Simulation summary

When hexagonal thulium cobalt boride (TmCo₃B₂) (space group P6/mmm, No. 191) is calculated with r2SCAN, the net magnetic moment excluding 4f moments is 0.27 μB per formula unit, the non-4f contribution to the magnetisation is 0.050 T and the percent spin polarization at the Fermi level excluding 4f moments is -5. When tetragonal thulium manganese silicide (Tm<sub>2</sub>Mn<sub>3</sub>Si<sub>5</sub>) (space group P4/mnc) is calculated with r2SCAN, the net magnetic moment excluding 4f moments is 1.68 μB per formula unit, the non-4f contribution to the magnetisation is 0.13 T and the percent spin polarization at the Fermi level excluding 4f moments is 12.